Calculated properties

DFT-PBEsol gives Al3Ga5C6 (Pm) a unit-cell volume of 167.0 Å³, a number of formula units Z of 1 and a volume per atom of 11.93 Å³.

optPBE-vdW predicts that RbNaOsO4 (I-4) has a unit-cell volume (Z = 2) of 299.3 Å³.

DFT-r2SCAN predicts that ZrNbNi₂Ge₄ (No. 99) has a unit-cell volume of 123.9 Å³ and a number of formula units Z of 1.

DFT-r2SCAN predicts that orthorhombic germanium monosulfide has a unit-cell volume (Z = 4) of 176.9 Å³.

DFT-r2SCAN gives Zr₂TiO₆ (No. 2) a unit-cell volume (Z = 2) of 240.3 Å³.

PET-MAD-S 1.6 (machine-learned potential) gives silicon disulfide (SiS₂) (No. 227) a unit-cell volume of 910.5 Å³ and a number of formula units Z of 8.

PET-OMat-S (machine-learned potential) predicts that HfNiSi₄ (No. 166) has a unit-cell volume (hexagonal axes) of 282.2 Å³, a number of atoms in the cell of 18 and a volume per atom of 15.68 Å³.

DFT-PBEsol gives Fe₆CoPt₂Ni (No. 99) a unit-cell volume (Z = 1) of 120.3 Å³ and a volume per atom of 12.03 Å³.

PET-OMat-S (machine-learned potential) gives CoPd₂Ni (No. 65) a unit-cell volume of 211.5 Å³ and a number of formula units Z of 4.

DFT-r2SCAN predicts that AgIn₂SbTe₂ (No. 36) has a unit-cell volume of 837.4 Å³ and a number of formula units Z of 4.

rev-vdW-DF2 predicts that NbI₂Cl₂ (No. 71) has a unit-cell volume (Z = 4) of 597.8 Å³.

DFT-PBEsol predicts that Y₄FeZn₃ (No. 123) has a unit-cell volume (Z = 1) of 167.5 Å³.